Computed values

* CsAgSnCl6 in P312: HSE calculated smallest direct gap 3.506 eV